DFT results

the Bethe-Salpeter equation for an X-ray absorption spectrum (on r²SCAN's bands) run on Pb2(SO4)F2 (C2/c, no. 15) finished: cross-section at the first peak of the F K edge by the Bethe-Salpeter equation = 2.44 Mb